Computed values

SrAu3Al4 (space group P4/mmm) | DFT-r2SCAN | mean Bader basin volume (Sr): 18.7 Å³ | mean Bader basin volume (Au): 35.7 Å³ | mean Bader basin volume (Al): 8.8 Å³
tetragonal Al$_2$Ga$_5$ (space group P4/mbm) | DFT-r2SCAN | shear modulus: 16.2 GPa | Young's modulus: 44.9 GPa | Poisson ratio: 0.38 | density: 5.49 g/cm³ | hydrostatic bulk modulus: 64.7 GPa | universal anisotropy index: 0.76
tetragonal HgInPd$_{10}$Se$_2$ (space group I4/mmm), +2% biaxial strain in the (001) plane | DFT-HSE06 | calculated band gap: 0.00 eV
monoclinic CdMg$_5$O$_6$ (space group C2/m), mobile electrons | HSE06+SOC | Seebeck coefficient at 600 K (doping 1e+18 per cm³): -442 μV/K | Seebeck coefficient at 600 K (doping 1e+19 per cm³): -249 μV/K | Seebeck coefficient at 600 K (doping 1e+20 per cm³): -91 μV/K